Computed values

compound; space group; theory; principal EFG component V_zz at the Lu site [×10²¹ V/m²]; (V_xx − V_yy)/V_zz at the Lu site; modulus of the lutetium nuclear quadrupole coupling e²Qq/h [MHz]; Lu NQR frequency ν_NQR (highest line) [MHz]; principal EFG component V_zz at the Ag site [×10²¹ V/m²]; (V_xx − V_yy)/V_zz at the Ag site
LuAgSi; P-62m; r²SCAN; 6.99; 0.75; 590; 119; -1.65; 0.16